{"formula": "TiNbCN", "sg": "P2₁/m", "xc": "PET-OMat-S (machine-learned potential)", "lowest zone-centre optic mode frequency (negative when imaginary) [cm^-1]": 145.0}
{"formula": "Ni₃TiSn₂(PO₄)₆", "sg": "R3", "xc": "r2SCAN+U", "E_above_hull [meV per atom]": 98, "crystal density [g/cm^3]": 3.94, "ΔH_f (incl. SOC) [eV/atom]": -2.204}
{"formula": "YAu2Zn2Ga2", "sg": "R-3m", "xc": "r2SCAN meta-GGA", "total DOS at the Fermi energy calculated with SOC [per eV per atom]": 0.33}
{"formula": "Ga5AlAs6", "sg": "P63cm", "xc": "r2SCAN meta-GGA", "net spin moment [μB/atom]": 0.00}
{"formula": "LiLa₂RuO₆", "sg": "C2/m", "xc": "HSE06 hybrid DFT", "remark": "not the ground state; without LO-TO splitting", "maximum zone-center phonon frequency (no LO-TO splitting) [cm^-1]": 726}
{"formula": "WO(PO₄)", "sg": "Pna2₁", "case": "(0 1 0) surface, terminated by O₂P over O, from the bulk band edges", "xc": "r2SCAN+U", "surface EA [eV]": 5.83}
{"formula": "eulytite-type Bi₄Ge₃O₁₂(110) deposited on cubic LaAlO₃(110)", "xc": "r2SCAN+rVV10", "work of separation [J/m^2]": 1.44, "minimum atom–atom distance between film and substrate [angstrom]": 1.85, "interface dipole (ID) [eV]": -0.70}
{"formula": "HfTaCu", "sg": "P4/nmm", "xc": "r2SCAN meta-GGA", "E_form [eV/atom]": -0.07}